ZnPtF6 (P-31c)
functional: DFT-r2SCAN
heat capacity Cv at 50 K: 31.2 J/(mol K)
heat capacity Cv at 100 K: 79.2 J/(mol K)
heat capacity Cv at 200 K: 136.0 J/(mol K)
heat capacity Cv at 298 K: 163.2 J/(mol K)
heat capacity Cv at 600 K: 188.8 J/(mol K)
heat capacity Cv at 1000 K: 195.2 J/(mol K)